Formula; Symmetry; System; Functional; Result
Ta2O5; Pmmn; electrons; r²SCAN + spin-orbit coupling; "S (300 K, doping 1e+18 cm⁻³) -520 uV/K; S (300 K, doping 1e+19 cm⁻³) -325 uV/K; S (300 K, doping 1e+20 cm⁻³) -153 uV/K; S (300 K, doping 1e+21 cm⁻³) -46 uV/K"
LiCuAl2Se4; I-4; -; DFT-LDA; "lowest ω_opt(Γ) (< 0 if imaginary) 67.26 1/cm; mean clamped-ion dielectric constant 6.639; polarization-averaged long-wavelength refractive index 2.577; extraordinary minus ordinary refractive index -0.013"
GeSi3; P-6m2; -3% biaxial strain in the (0001) plane; GFN1-xTB (tight binding); "E_strain 23.95 meV atom⁻¹; average in-plane stress (σxx + σyy)/2 (tensile > 0) -5.897 GPa"
Sc2TiP3; C2/m; -; r2SCAN meta-GGA; "ε′(633 nm) 7.8; imaginary permittivity ε″ at 633 nm 13"
CrTiBr6; P-31c; -; r²SCAN+rVV10; net magnetization 0.00 Bohr magnetons per atom
LuCuGe; P6_3mc; -; HSE06 hybrid DFT; heat of formation -0.73 eV/atom
K2GaAsI6; R3; -; r²SCAN+rVV10; "EFG Vzz (Ga) 0.44 ×10²¹ V/m²; Ga quadrupolar asymmetry parameter ηQ 0.00; modulus of the gallium nuclear quadrupole coupling e²Qq/h 1.84 MHz; highest nuclear quadrupole resonance frequency of gallium 0.919 MHz; EFG Vzz (As) -0.22 ×10²¹ V/m²; As quadrupolar asymmetry parameter ηQ 0.00"
silver metaphosphate; Pnma; -; HSE06 hybrid DFT; "theoretical direct band gap 3.63 eV; theoretical band-gap energy (incl. SOC) 3.60 eV"
ordered MgBr0.5Cl1.5; R-3m; O-for-Cl substitution; r²SCAN+rVV10 with HSE06 band edges; free-to-bound emission linewidth at 300 K (electron capture in charge state 0) 0.65 eV
Rh4Cu3; I4/mmm; -; r2SCAN meta-GGA; "worst-axis ρ0λ 10.5 ×10⁻¹⁶ Ω m²; spin polarization P of the electric current -1 %"
KTlBr4; Pnna; -; r²SCAN+rVV10; "shear modulus of elasticity 5.8 GPa; elastic modulus 15.2 GPa; Poisson's ratio 0.32; crystal density 4.46 g/cm^3; B 14.0 GPa; universal anisotropy index A^U 0.49"
K2NaCrO4; I-4; -; r²SCAN+U; "electron effective mass in the ab plane 12 m_e; electron effective mass along [001] 9.4 m_e"
C9H14N2O6; P21; -; r²SCAN+rVV10 shifted to the HSE06 gap; "absorption threshold for vertical transitions at α = 1 μm⁻¹ 5.75 eV; theoretical optical absorption onset relative to Eg 0.00 eV; absorption threshold for vertical transitions at α = 10 μm⁻¹ 5.97 eV; coefficient of direct absorption for 589 nm light 0.00 per μm; ideal solar cell efficiency η (thickness L = 0.5 μm, direct absorption) 0.0 %"
Ca3Pt6SiB2; R-3m; -; r2SCAN meta-GGA; density of states at the Fermi energy 0.31 per eV per atom
SrMgIrO6; P312; -; r2SCAN meta-GGA; "Sr 4d partial density of states at the Fermi level per eV per Sr atom 0.074; Ir 5d partial density of states at the Fermi level per eV per Ir atom 0.95; O 2p partial density of states at the Fermi level per eV per O atom 0.27"
Mn3Se2S4; P3m1; -; HSE06 hybrid DFT; theoretical spin-resolved band gap (one channel) 1.53 eV